Computed values

ordered RbLiTe0.5Se0.5 in Imma
functional: HSE06
calculated band gap: 3.07 eV

thoreaulite (Ta2SnO6), ε_[010] = -2%, uniaxial
functional: r2SCAN
calculated band gap: 2.42 eV